We ran r²SCAN+rVV10 on NaAuTe2 (P4/mbm) and found that its cell volume V (Z = 2) is 235.5 Å³ and its volume per atom is 29.44 Å³.
When Si6Sn2CGe3 (Fmm2) is calculated with r²SCAN, the cell volume V is 1041 Å³ and the number of formula units Z is 4.
When NiCu (I41/amd) is calculated with GGA-PBE, the unit cell volume (8 atoms) is 90.36 Å³.
When CrO<sub>3</sub> (Ama2, #40) is calculated with r²SCAN, the volume of the unit cell is 235.5 Å³, the number of atoms in the cell is 16 and the volume per atom is 14.72 Å³.
We ran r²SCAN+D3(BJ) on AuV<sub>4</sub>SiB<sub>2</sub> (Amm2, #38) and found that its cell volume V is 192.7 Å³ and its number of atoms in the cell is 16.
When Mo<sub>5</sub>Ti<sub>3</sub> (Fmmm, #69) is calculated with r²SCAN+SOC, the unit-cell volume is 502.5 Å³ and the number of formula units Z is 4.
We ran r²SCAN+rVV10 on SnY<sub>2</sub>Se<sub>5</sub> (P2<sub>1</sub>/m, #11) and found that its volume of the unit cell is 396.6 Å³ and its number of formula units Z is 2.
We ran SevenNet-0 (machine-learned potential) on WN (I4<sub>1</sub>md, #109) and found that its unit-cell volume (8 atoms) is 83.34 Å³.
When Pd<sub>2</sub>AgY<sub>3</sub>Si<sub>2</sub>Ge (Amm2, #38) is calculated with PET-OMat-S (machine-learned potential), the unit cell volume (Z = 2) is 351.6 Å³.
When PbAu<sub>2</sub> (Fd-3m, #227) is calculated with GGA-PBE, the cell volume V is 534.6 Å³, the number of atoms in the cell is 24 and the volume per atom is 22.28 Å³.
When TaAlCe<sub>2</sub>N<sub>5</sub> (Cmc2<sub>1</sub>, #36) is calculated with r²SCAN, the cell volume (Z = 4) is 446.8 Å³.
We ran r²SCAN on Cd<sub>2</sub>PtPd<sub>2</sub>O<sub>8</sub> (C2/m, #12) and found that its unit cell volume is 328.5 Å³ and its number of atoms in the cell is 26.
We ran r²SCAN+rVV10 on C10H6N2S2 (C2/c) and found that its cell volume (Z = 4) is 863.2 Å³.
When Ti4Mn4Al (Pmma) is calculated with r²SCAN, the unit cell volume (36 atoms) is 510.5 Å³.
We ran r²SCAN+U on NpInPbCl<sub>6</sub> (P-31c, #163) and found that its unit cell volume (18 atoms) is 625.1 Å³.
When rock-salt BaS (Fm-3m, #225) is calculated with r²SCAN, the volume of the unit cell (8 atoms) is 264.8 Å³ and the volume per atom is 33.10 Å³.
We ran PW91 on AgK<sub>5</sub>Se<sub>3</sub> (P-62m, #189) and found that its unit cell volume is 334.8 Å³, its number of formula units Z is 1 and its volume per atom is 37.20 Å³.
When Sr<sub>5</sub>Br<sub>8</sub> (P4/n, #85) is calculated with r²SCAN, the cell volume V (Z = 2) is 906.9 Å³ and the volume per atom is 34.88 Å³.
When NiBa<sub>2</sub>PoO<sub>6</sub> (Fm-3m, #225) is calculated with PBE0, the cell volume V is 560.4 Å³, the number of atoms in the cell is 40 and the volume per atom is 14.01 Å³.
When Pu2LiRb3O9 (P-3m1, no. 164) is calculated with r²SCAN, the unit-cell volume is 231.3 Å³ and the number of formula units Z is 1.
We ran rVV10 on SiSTe (R-3m, #166) and found that its unit-cell volume (hexagonal axes, 18 atoms) is 420.0 Å³.
When K3(B12H12)I (R-3m) is calculated with r²SCAN, the unit cell volume (hexagonal axes) is 1007 Å³ and the number of formula units Z is 3.
When Cd<sub>8</sub>MgTeS<sub>8</sub> (P-31m, #162) is calculated with r²SCAN, the cell volume V is 375.5 Å³ and the number of formula units Z is 1.
When TiZr<sub>3</sub>S<sub>8</sub> (P-43m, #215) is calculated with GGA-PBEsol, the cell volume V (12 atoms) is 234.4 Å³.